First-principles data

| compound | space group | theory | result |
|---|---|---|---|
| Ti₂TaPb | P4/mmm | GGA-PBEsol | unit-cell volume (4 atoms) 72.83 Å³ |
| TmMn₂O₅ | Pbam | r²SCAN+U | unit-cell volume 341.1 Å³; number of atoms in the cell 32 |